compound; symmetry; system; functional; remark; result
O6PdPtTe; P-31c, No. 163; -; r2SCAN; -; "energy above hull 16 meV/atom; cohesive energy 3.97 eV/atom; density 8.12 g/cm³; formation energy with spin-orbit coupling -0.740 eV/atom"
(100)-oriented NaCl-type NTm surface; -; NTm termination above NTm; r2SCAN; 4f levels left out; "filled surface states above valence top 0.11 eV; tensile surface stress averaged over directions 2.7 N/m"
Sr2BiAlO6 (strontium bismuth aluminum oxide); P21/c, No. 14; -; r²SCAN + spin-orbit coupling; -; r2SCAN gap with the coupling 1.55 eV
Na5AuO4 (sodium gold oxide); C2/m, No. 12; -; r2SCAN; -; energy of formation -1.3 eV/atom
As5N2Sr12; C2/m, No. 12; -; r²SCAN+rVV10; -; "nearest neighbours (Sr–N) 2.60 Å; nearest neighbours (Sr–As) 3.12 Å"
Ba2GeO2S2; P21/m, No. 11; hole transport; r²SCAN + spin-orbit coupling; -; "Seebeck coefficient at 900 K (doping 1e+18 per cm³) 720 μV/K; Seebeck coefficient at 900 K (doping 1e+19 per cm³) 521 μV/K; Seebeck coefficient at 900 K (doping 1e+20 per cm³) 323 μV/K; Seebeck coefficient at 900 K (doping 1e+21 per cm³) 126 μV/K"
intermetallic Ca6Ni2Au; Immm, No. 71; -; r2SCAN; -; "energy above hull 81 meV/atom; cohesive energy 3.00 eV/atom; density 3.74 g/cm³; formation energy with spin-orbit coupling -0.201 eV/atom"
CaScIrO6 (calcium scandium iridium oxide); P-31c, No. 163; -; r2SCAN; -; mean spins with what they induce (Ir) 1.97 μB
In2SnI4 (indium tin iodide); C2/m, No. 12; external pressure of 0.5 GPa; PBEsol; -; lowest optical phonon at the zone centre (negative if imaginary) 30.76 cm⁻¹
Ba2InF7 (barium indium fluoride); P21/c, No. 14; -; r2SCAN; -; "energy above hull 4 meV/atom; cohesive energy 4.95 eV/atom; density 5.40 g/cm³"
Y2RhGe2 (yttrium rhodium germanide); C2/m, No. 12; -; r2SCAN; -; "unscreened plasma energy of free electrons 2.79 eV; least unscreened plasma energy over polarisations 2.22 eV; lowest plasmon 15.46 eV; sunlight absorbed by an opaque piece 51 %; daylight through a 10 nm film 32 %; width of hyperbolic range 0.00 eV"
Mg2CdSe3 (magnesium cadmium selenide); Cc, No. 9; at a temperature of 300 K; r²SCAN+rVV10; -; "frequency below which heat is carried (50%) 31 cm-1; frequency below which heat is carried (90%) 87 cm-1"